Calculated properties

We ran r²SCAN on barium niobium oxide (BaNb₂O₆) (#12) (evaluated at temperature T = 600 K) and found that its κ_L along a in a single 100 nm grain is 1.5 W/mK, its intragrain lattice thermal conductivity along b for a grain size of 100 nm is 2.5 W/mK and its lattice thermal conductivity κ_L of an individual 100 nm crystallite along the c axis is 1.2 W/mK.

We ran r²SCAN on Ca2SF2 (P-3m1) (at 300 K) and found that its κ_L along a in a single 100 nm grain is 4.9 W/mK, its intragrain lattice thermal conductivity along b for a grain size of 100 nm is 4.9 W/mK and its lattice thermal conductivity κ_L of an individual 100 nm crystallite along the c axis is 6.0 W/mK.

When ZnBeSe2 (Pmn21) (at 300 K) is calculated with r²SCAN, the κ_L along a in a single 100 nm grain is 9.4 W/mK, the intragrain lattice thermal conductivity along b for a grain size of 100 nm is 6.5 W/mK and the lattice thermal conductivity κ_L of an individual 100 nm crystallite along the c axis is 6.5 W/mK.

When ZnLaPO (#166) (evaluated at temperature T = 300 K) is calculated with r²SCAN, the κ_L along a in a single 100 nm grain is 5.9 W/mK, the intragrain lattice thermal conductivity along b for a grain size of 100 nm is 5.9 W/mK and the lattice thermal conductivity κ_L of an individual 100 nm crystallite along the c axis is 2.7 W/mK.

When Sr5Br8Cl2 (P4/n) (at 300 K) is calculated with r2SCAN+rVV10, the κ_L along a in a single 100 nm grain is 0.80 W/mK, the intragrain lattice thermal conductivity along b for a grain size of 100 nm is 0.80 W/mK and the lattice thermal conductivity κ_L of an individual 100 nm crystallite along the c axis is 0.65 W/mK.

We ran r²SCAN on γ-MoCuO₄ (evaluated at temperature T = 600 K) and found that its κ_L along a in a single 100 nm grain is 1.9 W/mK, its intragrain lattice thermal conductivity along b for a grain size of 100 nm is 1.1 W/mK and its lattice thermal conductivity κ_L of an individual 100 nm crystallite along the c axis is 1.3 W/mK.

We ran r²SCAN on WCu₆SiS₈ (#186) (evaluated at temperature T = 300 K) and found that its κ_L along a in a single 100 nm grain is 2.3 W/mK, its intragrain lattice thermal conductivity along b for a grain size of 100 nm is 2.3 W/mK and its lattice thermal conductivity κ_L of an individual 100 nm crystallite along the c axis is 2.0 W/mK.

When yttrium sulfide (YS₂) (#14) (evaluated at temperature T = 300 K) is calculated with r²SCAN, the κ_L along a in a single 100 nm grain is 2.0 W/mK, the intragrain lattice thermal conductivity along b for a grain size of 100 nm is 2.5 W/mK and the lattice thermal conductivity κ_L of an individual 100 nm crystallite along the c axis is 2.3 W/mK.